Computed values

[HSE06] orthorhombic Pd2CoFeAsP (space group I212121): unit cell volume = 309.9 Å³, number of formula units Z = 4, volume per atom = 12.91 Å³
[r²SCAN] monoclinic ReKF5 (space group C2/c): unit cell volume (Z = 4) = 525.3 Å³
[r2SCAN+U] cubic TiNiF6 (space group Fm-3m): unit cell volume = 460.2 Å³, number of atoms in the cell = 32
[r²SCAN] cubic Zn2PtMn (space group Fm-3m): unit cell volume (16 atoms) = 225.1 Å³
[MACE-MPA-0+D3(BJ) (machine-learned potential)] SnGe2O6 (space group C222): unit cell volume (18 atoms) = 332.0 Å³
[r2SCAN+D3(BJ)] tetragonal Sn2CuO3 (space group P4mm): unit cell volume (Z = 2) = 191.2 Å³, volume per atom = 15.94 Å³
[r²SCAN] tetragonal Pd5LaCaP2 (space group P4/mmm): unit cell volume (Z = 1) = 156.0 Å³
[GGA-PBEsol] orthorhombic Co3Ru4Mo (space group Cmm2): unit cell volume (16 atoms) = 198.4 Å³
[r²SCAN] tetragonal BiCa3F4 (space group P4/mmm): unit cell volume = 141.4 Å³, number of atoms in the cell = 8
[r2SCAN+rVV10] CsSi3P3 (space group P2/m): unit cell volume = 370.0 Å³, number of atoms in the cell = 14
[GGA-PBEsol] trigonal Al2GaP3 (space group P3m1): unit cell volume (Z = 1) = 122.1 Å³
[GGA-PBE] tetragonal NiPd2RuGe2 (space group P-4m2): unit cell volume (6 atoms) = 88.41 Å³